DFT results

At the HISS level, Sn2Ag (I4/mcm) shows a density of states within about 0.2 eV of the Fermi level of 0.380 states/eV per atom.
According to r2SCAN, Rh2KAs2 (I4/mmm) has a plasma energy of 3.4 eV, a root mean square Fermi speed of 0.57 ×10⁶ m/s, a coupling weighted logarithmic mean phonon energy of 15 meV, a coupling weighted root mean square phonon energy of 18 meV, a lambda times mean square phonon energy of 84 meV² and a phonon energy below which half of lambda lies of 17 meV.
At the r2SCAN level, K4IrH6 (Im-3m) shows a states at Fermi level with spin-orbit coupling of 0.21 per eV per atom and a cohesive energy with spin-orbit coupling of 2.52 eV/atom.
According to LDA, K2ZnC4N4 (Fd-3m) has a bulk modulus of 23 GPa.
According to HSE06 + SOC, BiSbS3 (Pnma) has a undoped conductivity over relaxation time (a, 900 K) of 0.0022 ×10¹⁸ per Ω m s, a undoped conductivity over relaxation time (b, 900 K) of 0.0038 ×10¹⁸ per Ω m s and a undoped conductivity over relaxation time (c, 900 K) of 0.00090 ×10¹⁸ per Ω m s.
According to r2SCAN, PtCaP (P-6m2) has a density of 7.40 g/cm³, an energy above competing phases of 23 meV/atom, a cohesive energy of 4.98 eV/atom and a states at Fermi level of 0.39 per eV per atom.
At the r2SCAN level, the Al_Si–O_N pair in Si2N2O (Cmc21) shows a metastable transition level above valence band (0/-1) of 5.28 eV.
At the r2SCAN+rVV10 level, zero-dimensional perovskite SnCs4Br6 shows a mean phonon frequency (Cs) of 54 cm-1, a mean phonon frequency (Sn) of 88 cm-1 and a mean phonon frequency (Br) of 74 cm-1.
According to AM05, As substituting for O (site 3 of 3) in ZrSi2O6 (C2/c) (1 in 24) (remark: doubtful) has a computed widest gap near the Fermi level of 1.567 eV.
At the r2SCAN level, Mg2CaSbN (P4/mmm) (at 600 K) shows a frequency below which heat is carried in 100 nm grains (50%) of 110 cm-1 and a frequency below which heat is carried in 100 nm grains (90%) of 277 cm-1.
At the r2SCAN level, the neutral Va_N defect in antiperovskite InDy3N (N-rich) shows a defect formation energy of 4.98 eV.
According to r2SCAN+rVV10, P21/c MoO2(010) on R-3m B6O(0001) (remark: this method failed a lab check: work of separation) has a work of separation of 4.19 J/m².
At the PBEsol level, TaMo3CN (Imm2) (remark: without LO-TO splitting) shows a top optical phonon of 695 cm-1.
According to r2SCAN, against HSE06's band edges, the Zn_Ge defect in Sn3GeO5 (P21) has a defect's deepest level, from the nearer band edge of 0.50 eV.
At the HSE06 + SOC level, electron transport in Pt2PdMgO6 (Cmmm) shows a Seebeck coefficient at 600 K (doping 1e+18 per cm³) of -743 μV/K, a Seebeck coefficient at 600 K (doping 1e+19 per cm³) of -545 μV/K, a Seebeck coefficient at 600 K (doping 1e+20 per cm³) of -350 μV/K and a Seebeck coefficient at 600 K (doping 1e+21 per cm³) of -179 μV/K.
At the r2SCAN+rVV10 level, AuLaCaTe3 (P21/m) shows an energy of formation of -1.37 eV/atom.